- Al3As2Sb (P3m1): PET-OMat-S (machine-learned potential) formation energy per atom -0.34 eV/atom
- Au2F (C2): r2SCAN formation energy per atom -0.48 eV/atom
- ZrHfRu (I4mm): PBEsol formation energy per atom -0.43 eV/atom
- Mg3HfZrTiN6 (C2): MACE-MPA-0 (machine-learned potential) formation energy per atom -1.40 eV/atom